Compound  Symmetry  Case  Theory  Result
orthorhombic CdLa2Zn  Pmm2, orthorhombic  -  DFT-PBEsol  softest optical mode frequency at q = 0 (negative if unstable) 36.98 1/cm
tetragonal La4Mg3Y  P4/mmm, tetragonal  -  DFT (r2SCAN)  plasma frequency 2.57 eV; RMS Fermi velocity 3.32 ×10⁵ m/s; ρ0λ product 27.0 ×10⁻¹⁶ Ω m²; minimum plasma energy ħω_p 0.99 eV; maximum plasma energy ħω_p 3.07 eV; resistivity × MFP along the best axis 19.1 ×10⁻¹⁶ Ω m²
TaTi3V6W2  R-3m  R-3m order with 12% unlike pairs  hybrid DFT (HSE06)  D(E) averaged from about 0.4 eV below to about 0.4 eV above EF 1.266 states/eV per atom
tetragonal CuPd9Y2  P4/mmm, tetragonal  -  DFT (r2SCAN)  shortest Pd–Cu bond length 2.71 Å; Pd–Pd nearest-neighbor distance 2.71 Å; shortest Y–Pd bond length 2.87 Å
tetragonal CoIr2Sb  I4/mmm, tetragonal  -  r2SCAN with spin-orbit coupling in second variation  μ_orb of the most magnetic atom (r2SCAN) 0.037 Bohr magnetons
Pna21 ZnSiN2(100) on Pmc21 AlGaN2(010) [wurtzite (10-10)]  -  -  r2SCAN+rVV10 with HSE06 band edges  valence band offset Ev(film) − Ev(substrate) 0.0943 eV; conduction band offset Ec(film) − Ec(substrate) 0.585 eV
rhombohedral O12Te3Tl2V  R-3m, rhombohedral  -  DFT (r2SCAN)  volume 14.2 Å^3/atom
cubic Ge6Ho4Ir7  Im-3m, cubic  -  r2SCAN, from the optical spectrum  intraband plasma energy ħω_p 2.54 eV